With r²SCAN, we obtain for Cr4Mn2Ga3C3 (C2/c) an energy above hull of 0.0 meV/atom, a cohesive energy of 4.44 eV/atom, a states at Fermi level of 0.31 per eV per atom, an unenhanced Sommerfeld coefficient of 8.8 mJ/(mol K²) and a density of 6.76 g/cm³.
Calculations on Mn2Au3 (C2/m) with r²SCAN yield an energy above hull of 11 meV/atom, a cohesive energy of 3.66 eV/atom, a states at Fermi level of 0.29 per eV per atom, an unenhanced Sommerfeld coefficient of 3.45 mJ/(mol K²), a density of 14.14 g/cm³ and a formation energy with spin-orbit coupling of -0.334 eV/atom.
Calculations on Ta3FeAl2C (Fd-3m) with r²SCAN yield an energy above hull of 0.0 meV/atom, a cohesive energy of 6.74 eV/atom, a states at Fermi level of 0.23 per eV per atom, an unenhanced Sommerfeld coefficient of 3.85 mJ/(mol K²), a density of 11.39 g/cm³ and a formation energy with spin-orbit coupling of -0.553 eV/atom.
With r²SCAN, we obtain for Ca2BiGaO6 (P2_1/c) an isochoric heat capacity (50 K) of 27 J/(mol K), an isochoric heat capacity (100 K) of 85 J/(mol K), an isochoric heat capacity (200 K) of 164 J/(mol K), an isochoric heat capacity (298 K) of 201 J/(mol K), an isochoric heat capacity (600 K) of 235 J/(mol K) and an isochoric heat capacity (1000 K) of 244 J/(mol K).
Calculations on Cu2Au12Zn5 (C2/m) with r²SCAN yield an energy above hull of 47 meV/atom, a cohesive energy of 3.07 eV/atom, a states at Fermi level of 0.29 per eV per atom, an unenhanced Sommerfeld coefficient of 13.1 mJ/(mol K²), a density of 14.83 g/cm³ and a formation energy with spin-orbit coupling of -0.117 eV/atom.
Calculations on Mg6ZnGa (Amm2) with r²SCAN yield an energy above hull of 73 meV/atom, a cohesive energy of 1.84 eV/atom, a states at Fermi level of 0.32 per eV per atom, an unenhanced Sommerfeld coefficient of 6.16 mJ/(mol K²) and a density of 2.89 g/cm³.
With PBEsol+DMFT, we obtain for TiWCN (I4_1md) an electronic heat capacity coefficient γ of 4.504 mJ/(mol K²).
With r²SCAN, we obtain for Ta3Al5 (Cmmm) a lowest optical phonon at the zone centre (negative if imaginary) of 86.59 cm⁻¹, a mean linear thermal expansion coefficient at 300 K of 8.023 10⁻⁶/K, a mean Grüneisen parameter at 300 K of 1.573, a heat capacity at constant pressure at 300 K of 183.84 J/(mol K) and an entropy at 298.15 K of 218.64 J/(mol K).
Calculations on Sm(OH)2Cl (Pnma) with r²SCAN yield a vibrational entropy (50 K) of 9.6 J/(mol K), a vibrational entropy (100 K) of 31.8 J/(mol K), a vibrational entropy (200 K) of 76.2 J/(mol K), a vibrational entropy (298 K) of 112.8 J/(mol K), a vibrational entropy (600 K) of 192.0 J/(mol K) and a vibrational entropy (1000 K) of 256.8 J/(mol K).
Calculations on Ru4ZnGa5 (P4/mmm) with PBEsol+DMFT yield an electronic heat capacity coefficient γ of 17.50 mJ/(mol K²).
With PBEsol+DMFT, we obtain for a (0001)-oriented slab of Ti2W3 (about 9 Å thick ({111} on the underlying cubic axes)) an electronic heat capacity coefficient γ of 18.115 mJ/(mol K²).
With PBEsol+DMFT, we obtain for AlNi4Sb (F-43m) (on the lattice of MgNi4Sb) an electronic heat capacity coefficient γ of 10.266 mJ/(mol K²).
With r²SCAN, we obtain for Mg6PdZn (I4/mmm) an energy above hull of 36 meV/atom, a cohesive energy of 2.19 eV/atom, a states at Fermi level of 0.31 per eV per atom, an unenhanced Sommerfeld coefficient of 5.84 mJ/(mol K²) and a density of 3.42 g/cm³.
With r²SCAN, we obtain for Sc6Ir5Al (Immm) an energy above hull of 29 meV/atom, a cohesive energy of 6.30 eV/atom, a states at Fermi level of 0.13 per eV per atom, an unenhanced Sommerfeld coefficient of 3.7 mJ/(mol K²), a density of 10.28 g/cm³ and a formation energy with spin-orbit coupling of -1.005 eV/atom.
Calculations on LaIrAuGe2 (P4/nmm) with r²SCAN yield an energy above hull of 0.0 meV/atom, a cohesive energy of 5.25 eV/atom, a states at Fermi level of 0.49 per eV per atom, an unenhanced Sommerfeld coefficient of 5.70 mJ/(mol K²), a density of 11.24 g/cm³ and a formation energy with spin-orbit coupling of -0.800 eV/atom.
With r²SCAN, we obtain for BaPdIn (P2_13) an energy above hull of 21 meV/atom, a cohesive energy of 3.51 eV/atom, a states at Fermi level of 0.57 per eV per atom, an unenhanced Sommerfeld coefficient of 3.99 mJ/(mol K²) and a density of 6.31 g/cm³.
Calculations on LiCu2Ge (Fm-3m) with PET-OMAD-S (machine-learned potential) yield a lowest optical phonon at the zone centre (negative if imaginary) of 115.8 cm⁻¹, a mean linear thermal expansion coefficient at 300 K of 24.08 10⁻⁶/K, a mean Grüneisen parameter at 300 K of 2.310, a heat capacity at constant pressure at 300 K of 95.08 J/(mol K) and an entropy at 298.15 K of 131.88 J/(mol K).
With r²SCAN, we obtain for ScMg2Cu (I4/mmm) an energy above hull of 17 meV/atom, a cohesive energy of 2.96 eV/atom, a states at Fermi level of 0.70 per eV per atom, an unenhanced Sommerfeld coefficient of 6.64 mJ/(mol K²) and a density of 3.34 g/cm³.
Calculations on BaAl2Te4 (I422) with GGA-PBEsol yield a lowest optical phonon at the zone centre (negative if imaginary) of 26.30 cm⁻¹, a mean linear thermal expansion coefficient at 300 K of 14.65 10⁻⁶/K, a thermal expansion coefficient across the c axis at 300 K of 17.49 10⁻⁶/K, a thermal expansion coefficient along the c axis at 300 K of 8.974 10⁻⁶/K, a mean Grüneisen parameter at 300 K of 0.963 and a heat capacity at constant pressure at 300 K of 167.30 J/(mol K).
Calculations on CrNbCN (R3m) with PBEsol+DMFT yield an electronic heat capacity coefficient γ of 28.128 mJ/(mol K²).
With PBEsol+DMFT, we obtain for HfV2SnS8 (P2/m) (on the lattice of TiV2SnS8) an electronic heat capacity coefficient γ of 46.92 mJ/(mol K²).
With r²SCAN, we obtain for K2ScPaS4 (P2/m) an energy above hull of 50 meV/atom, a cohesive energy of 4.86 eV/atom, a states at Fermi level of 0.41 per eV per atom, an unenhanced Sommerfeld coefficient of 7.68 mJ/(mol K²), a density of 4.05 g/cm³ and a formation energy with spin-orbit coupling of -1.869 eV/atom.
Calculations on FeB-type HfB (Pnma) with r²SCAN yield an energy above hull of 14 meV/atom, a cohesive energy of 7.07 eV/atom, a states at Fermi level of 0.37 per eV per atom, an unenhanced Sommerfeld coefficient of 1.76 mJ/(mol K²), a density of 12.17 g/cm³ and a formation energy with spin-orbit coupling of -0.792 eV/atom. Experimentally, HfB (Pnma) has a density of 12.19 g/cm³ (orthorhombic). Experimentally, HfB (phase not stated) has a formation enthalpy of -47 kcal/mol (298 K).
Calculations on Au4Al3 (I4/mmm) with r²SCAN yield an energy above hull of 21 meV/atom, a cohesive energy of 3.85 eV/atom, a states at Fermi level of 0.14 per eV per atom, an unenhanced Sommerfeld coefficient of 2.38 mJ/(mol K²), a density of 12.49 g/cm³ and a formation energy with spin-orbit coupling of -0.381 eV/atom.